Calculated properties

Crystal	Symmetry	Functional	E_hull [meV per atom]	Energy of cohesion [eV per atom]	Theoretical density [g/cm³]	Energy of formation including the spin-orbit interaction [eV per atom]	measured
Cl2CsI	#166	r²SCAN+rVV10	104	2.50	2.68	-1.285	Cl2CsI (orthorhombic): density 3.68 g/cm³